{"formula": "Ruddlesden–Popper Sr3V2O7", "sg": "I4/mmm", "xc": "MACE-MPA-0 (machine-learned potential)", "unit cell volume [Å³]": 313.7, "number of formula units Z": 2}
{"formula": "ZrPt2S4Se2", "sg": "#156", "xc": "rev-vdW-DF2", "volume of the conventional unit cell [Å³]": 184.4, "number of formula units Z": 1}
{"formula": "TiMoNi3Al3 intermetallic", "sg": "#160", "xc": "GGA-PBEsol", "volume of the conventional unit cell (hexagonal axes) [Å³]": 313.9, "number of formula units Z": 3}
{"formula": "anti-CdI2-type ditantalum carbide", "xc": "r2SCAN meta-GGA", "unit cell volume (Z = 1) [Å³]": 41.53}
{"formula": "barium strontium aluminum arsenide (Ba2SrAl2As4)", "sg": "#12", "xc": "r2SCAN meta-GGA", "unit cell volume (Z = 2) [Å³]": 511.2}
{"formula": "wurtzite cadmium(II) selenide", "sg": "#186", "xc": "PW91", "cell volume (4 atoms) [Å³]": 117.1}
{"formula": "ordered CdS0.5Se0.5", "sg": "#24", "xc": "PET-OMat-S (machine-learned potential)", "cell volume V (32 atoms) [Å³]": 894.7, "volume per atom [Å³]": 27.96}
{"formula": "half-Heusler TiPtGe", "sg": "#216", "xc": "PET-OMat-S (machine-learned potential)", "conventional cell volume (Z = 4) [Å³]": 214.8}
{"formula": "zinc-blende Si0.5Sn0.5", "xc": "GGA-PBE", "unit cell volume (8 atoms) [Å³]": 223.5}
{"formula": "Y4AuAsSe2", "sg": "P2/m", "xc": "SevenNet-l3i5 (machine-learned potential)", "unit cell volume [Å³]": 202.2, "number of formula units Z": 1}
{"formula": "rock-salt lanthanum mononitride", "sg": "#225", "xc": "LAK", "unit-cell volume (8 atoms) [Å³]": 153.5, "volume per atom [Å³]": 19.19}
{"formula": "Ba3Rh4Cu2 intermetallic", "sg": "#12", "xc": "r2SCAN meta-GGA", "cell volume V (Z = 2) [Å³]": 418.1}
{"formula": "MnIr8 intermetallic", "sg": "#139", "xc": "r2SCAN meta-GGA", "unit cell volume (Z = 2) [Å³]": 253.4}
{"formula": "ZrPS", "sg": "#129", "xc": "MACE-MPA-0 (machine-learned potential)", "cell volume (Z = 2) [Å³]": 99.87}
{"formula": "wolframite-type nickel(II) molybdate", "xc": "r2SCAN meta-GGA", "unit-cell volume (12 atoms) [Å³]": 126.0}
{"formula": "UCo3 intermetallic", "sg": "#166", "xc": "r2SCAN meta-GGA", "conventional cell volume (hexagonal axes) [Å³]": 497.2, "number of formula units Z": 9}